Computed values

r²SCAN predicts that tetragonal Cs2PbClBr5 [I4mm] has a unit cell volume (18 atoms) of 664.8 Å³.
AM05+SOC predicts that cubic Ba2SrMg [F-43m] has a unit cell volume of 718.2 Å³, a number of atoms in the cell of 16 and a volume per atom of 44.89 Å³.
r²SCAN predicts that tetragonal ordered Mg1.5Zn0.5In [P4/mmm] has a unit cell volume of 125.5 Å³ and a number of atoms in the cell of 6.
GGA-PBEsol gives monoclinic ordered SnS0.2Se0.4Te0.4 [Cm] a unit cell volume (20 atoms) of 550.7 Å³.
SevenNet-0 (machine-learned potential) gives tetragonal NbRu3 [I4/mmm] a unit cell volume (Z = 2) of 119.8 Å³.
PBEsol+D3(BJ) gives Mg2Si [Fm-3m] a unit cell volume of 243.8 Å³, a number of atoms in the cell of 12 and a volume per atom of 20.31 Å³.
r²SCAN gives monoclinic Mg5CdS6 [C2/m] a unit cell volume of 434.8 Å³ and a number of formula units Z of 2.
GGA-PBE predicts that Sr2HfSnO6 [P4/mmm] has a unit cell volume of 140.8 Å³ and a number of atoms in the cell of 10.
optB88-vdW gives monoclinic PtInF6 [C2/m] a unit cell volume (Z = 2) of 228.6 Å³.
GGA-PBEsol gives monoclinic Mg6SeTe5 [Cm] a unit cell volume (Z = 2) of 770.1 Å³.
r²SCAN predicts that hexagonal Cs2C2 [P-62m] has a unit cell volume of 383.0 Å³ and a number of atoms in the cell of 12.
vdW-DF-C09 gives monoclinic Al2Sn2O7 [C2/m] (remark: doubtful: it relaxed to a cell whose proportions differ from the given one's by over 8%) a unit cell volume (Z = 2) of 282.5 Å³.